Computed values

rhombohedral Ba4P2I (R-3m) by r²SCAN+rVV10 => cohesive energy 3.91 eV/atom, density 3.93 g/cm³, formation energy with spin-orbit coupling -1.410 eV/atom
rutile SnO2, +3% [100]/[001] shear strain by DFT-HSE06 => calculated band gap 2.79 eV [experiment: SnO2 (P42/mnm): band gap = 3.6 eV (n-type)]
triclinic Co(C4H6N8)(N3)2 (P-1) by r²SCAN+rVV10 => calculated band gap 1.29 eV
monoclinic CaAsSe3 (P21/c) by r²SCAN+rVV10 => energy above hull 69 meV/atom, cohesive energy 3.61 eV/atom, density 4.52 g/cm³
orthorhombic Pt5AgZn6(0 1 0) surface (Cmmm), 6.0 Å thick film by r²SCAN+SOC (remark: doubtful: it includes the strain energy of another functional's geometry) => surface energy 1.65 J/m²
farringtonite-type Co3(PO4)2 by r²SCAN+U => distance to the next valence band of its spin 0.00 eV
tetragonal SrY2Pd3 (P4/mmm) by DFT-r2SCAN => shear modulus 27.6 GPa, Young's modulus 73.1 GPa, Poisson ratio 0.32, density 7.09 g/cm³, hydrostatic bulk modulus 69.5 GPa, universal anisotropy index 0.30
tetragonal Ti2VIr2CoAl2 (P-4m2), P-4m2 atomic arrangement with 33% mixed pairs by DFT-r2SCAN => lattice constant a 4.226 Å, lattice constant c 6.217 Å, density 9.633 g/cm³, mean distance to the nearest neighbour 2.606 Å